Compound & Space group & System & Functional & Isomer shift (IS) at the Eu site relative to EuF₃ [mm/s] & Eu quadrupole coupling constant [mm/s] & Eu-site Vzz [×10²¹ V/m²] & (Vxx − Vyy)/Vzz at the Eu site \\
\hline
Al₂Ga₂Eu & No. 139 & europium-151 Mössbauer spectra & r²SCAN & -9.8 & 4.83 & 3.85 & 0.00 \\
Sr3EuN2I2 & P3m1 & 151Eu Mössbauer spectrum & r2SCAN+rVV10 & -9.1 & 10.90 & 8.67 & 0.00 \\